Simulation summary

## O1-cobalt dioxide
r2SCAN+U+rVV10 results
K/G: 1.78
P-wave velocity V_P: 5.17 km/s
transverse acoustic velocity: 2.93 km/s
average sound velocity: 3.26 km/s
T_Debye: 453 K
minimum lattice contribution to the thermal conductivity: 1.3 W/m·K

## tetragonal KNaSmNbO₅ [P4/nmm, #129]
r2SCAN results
K/G: 2.05
P-wave velocity V_P: 5.42 km/s
transverse acoustic velocity: 2.95 km/s
average sound velocity: 3.29 km/s
T_Debye: 399 K
minimum lattice contribution to the thermal conductivity: 1.0 W/m·K

## monoclinic GdO₂ [C2/m, #12]
r2SCAN results
K/G: 2.57
P-wave velocity V_P: 5.41 km/s
transverse acoustic velocity: 2.74 km/s
average sound velocity: 3.07 km/s
T_Debye: 384 K
minimum lattice contribution to the thermal conductivity: 1.1 W/m·K

## cubic Ca₆HfO₈ [Fm-3m, #225]
r2SCAN results
K/G: 1.47
P-wave velocity V_P: 7.04 km/s
transverse acoustic velocity: 4.20 km/s
average sound velocity: 4.65 km/s
T_Debye: 569 K
minimum lattice contribution to the thermal conductivity: 1.5 W/m·K

## rhombohedral Ti₄GeSe₈ [R-3m, #166]
r2SCAN results
remark: metallic, and in good metals electrons carry most of the heat
K/G: 1.30
P-wave velocity V_P: 4.12 km/s
transverse acoustic velocity: 2.54 km/s
average sound velocity: 2.80 km/s
T_Debye: 294 K
minimum lattice contribution to the thermal conductivity: 0.64 W/m·K

## cubic Sc₂Ir₆B [Fm-3m, #225]
r2SCAN results
remark: metallic, and in good metals electrons carry most of the heat
K/G: 1.89
P-wave velocity V_P: 5.32 km/s
transverse acoustic velocity: 2.97 km/s
average sound velocity: 3.30 km/s
T_Debye: 405 K
minimum lattice contribution to the thermal conductivity: 1.1 W/m·K

## tetragonal cerium dicarbide
r2SCAN results
remark: metallic, and in good metals electrons carry most of the heat
K/G: 2.00
P-wave velocity V_P: 4.82 km/s
transverse acoustic velocity: 2.64 km/s
average sound velocity: 2.94 km/s
T_Debye: 351 K
minimum lattice contribution to the thermal conductivity: 0.90 W/m·K

## tetragonal Sr₂CoGaN [P4/mmm, #123]
r2SCAN results
remark: metallic, and in good metals electrons carry most of the heat
K/G: 1.68
P-wave velocity V_P: 4.67 km/s
transverse acoustic velocity: 2.69 km/s
average sound velocity: 2.98 km/s
T_Debye: 319 K
minimum lattice contribution to the thermal conductivity: 0.72 W/m·K

## orthorhombic Sc₈Ru₂Ag [Imm2, #44]
r2SCAN results
remark: metallic, and in good metals electrons carry most of the heat
K/G: 3.33
P-wave velocity V_P: 4.89 km/s
transverse acoustic velocity: 2.26 km/s
average sound velocity: 2.55 km/s
T_Debye: 276 K
minimum lattice contribution to the thermal conductivity: 0.69 W/m·K

## cubic Y₄Ir₇Ga₆ [Im-3m, #229]
r2SCAN results
remark: metallic, and in good metals electrons carry most of the heat
K/G: 2.06
P-wave velocity V_P: 4.63 km/s
transverse acoustic velocity: 2.52 km/s
average sound velocity: 2.81 km/s
T_Debye: 324 K
minimum lattice contribution to the thermal conductivity: 0.81 W/m·K

## Ba2CaRh [Immm]
r2SCAN+rVV10 results
remark: metallic, and in good metals electrons carry most of the heat
K/G: 1.52
P-wave velocity V_P: 2.59 km/s
transverse acoustic velocity: 1.53 km/s
average sound velocity: 1.70 km/s
T_Debye: 146 K
minimum lattice contribution to the thermal conductivity: 0.26 W/m·K

## rhombohedral SrPdAu₂ [R-3m, #166]
r2SCAN results
remark: metallic, and in good metals electrons carry most of the heat
K/G: 2.87
P-wave velocity V_P: 3.49 km/s
transverse acoustic velocity: 1.70 km/s
average sound velocity: 1.91 km/s
T_Debye: 206 K
minimum lattice contribution to the thermal conductivity: 0.50 W/m·K

## orthorhombic Ag₄AuAl [Cmmm, #65]
r2SCAN results
remark: metallic, and in good metals electrons carry most of the heat
K/G: 3.78
P-wave velocity V_P: 3.82 km/s
transverse acoustic velocity: 1.69 km/s
average sound velocity: 1.90 km/s
T_Debye: 221 K
minimum lattice contribution to the thermal conductivity: 0.61 W/m·K

## Gd2W3O12 [Pbcn]
r2SCAN results
K/G: 2.22
P-wave velocity V_P: 3.37 km/s
transverse acoustic velocity: 1.79 km/s
average sound velocity: 2.00 km/s
T_Debye: 213 K
minimum lattice contribution to the thermal conductivity: 0.50 W/m·K

## monoclinic C₁₃H₈ClCuN₅O [P2₁/m, #11]
r2SCAN+rVV10 results
K/G: 2.42
P-wave velocity V_P: 3.74 km/s
transverse acoustic velocity: 1.93 km/s
average sound velocity: 2.16 km/s
T_Debye: 298 K
minimum lattice contribution to the thermal conductivity: 0.91 W/m·K

## orthorhombic V₁₁Rh [Immm, #71]
r2SCAN results
remark: metallic, and in good metals electrons carry most of the heat
K/G: 3.76
P-wave velocity V_P: 6.34 km/s
transverse acoustic velocity: 2.81 km/s
average sound velocity: 3.17 km/s
T_Debye: 399 K
minimum lattice contribution to the thermal conductivity: 1.2 W/m·K

## monoclinic Y₂Co₂Zn₃ [C2/m, #12]
r2SCAN results
remark: metallic, and in good metals electrons carry most of the heat
K/G: 2.24
P-wave velocity V_P: 4.61 km/s
transverse acoustic velocity: 2.44 km/s
average sound velocity: 2.73 km/s
T_Debye: 313 K
minimum lattice contribution to the thermal conductivity: 0.78 W/m·K

## Ca4PdCu3 [Pmm2]
r2SCAN results
remark: metallic, and in good metals electrons carry most of the heat
K/G: 1.99
P-wave velocity V_P: 4.22 km/s
transverse acoustic velocity: 2.32 km/s
average sound velocity: 2.58 km/s
T_Debye: 268 K
minimum lattice contribution to the thermal conductivity: 0.60 W/m·K

## triclinic K₃TcO₂(CN)₄ [P-1, #2]
r2SCAN results
K/G: 2.61
P-wave velocity V_P: 3.82 km/s
transverse acoustic velocity: 1.92 km/s
average sound velocity: 2.16 km/s
T_Debye: 240 K
minimum lattice contribution to the thermal conductivity: 0.60 W/m·K

## tetragonal BaSr₂SbN [P4/mmm, #123]
r2SCAN+rVV10 results
K/G: 1.30
P-wave velocity V_P: 4.40 km/s
transverse acoustic velocity: 2.71 km/s
average sound velocity: 2.99 km/s
T_Debye: 288 K
minimum lattice contribution to the thermal conductivity: 0.57 W/m·K

## orthorhombic LiLa₄CoO₈ [Cmmm, #65]
r2SCAN+U results
K/G: 1.80
P-wave velocity V_P: 6.07 km/s
transverse acoustic velocity: 3.43 km/s
average sound velocity: 3.81 km/s
T_Debye: 483 K
minimum lattice contribution to the thermal conductivity: 1.3 W/m·K

## monoclinic Ni₇Pd₅ [C2/m, #12]
r2SCAN results
remark: metallic, and in good metals electrons carry most of the heat
K/G: 2.80
P-wave velocity V_P: 5.14 km/s
transverse acoustic velocity: 2.53 km/s
average sound velocity: 2.84 km/s
T_Debye: 363 K
minimum lattice contribution to the thermal conductivity: 1.0 W/m·K

## rhombohedral BaFe₂Nb₂(PO₄)₆ [R3, #146]
r2SCAN+U results
K/G: 1.18
P-wave velocity V_P: 6.01 km/s
transverse acoustic velocity: 3.79 km/s
average sound velocity: 4.17 km/s
T_Debye: 520 K
minimum lattice contribution to the thermal conductivity: 1.3 W/m·K

## tetragonal Sc₃Mg [P4/mmm, #123]
r2SCAN results
remark: metallic, and in good metals electrons carry most of the heat
K/G: 1.83
P-wave velocity V_P: 5.79 km/s
transverse acoustic velocity: 3.26 km/s
average sound velocity: 3.62 km/s
T_Debye: 372 K
minimum lattice contribution to the thermal conductivity: 0.81 W/m·K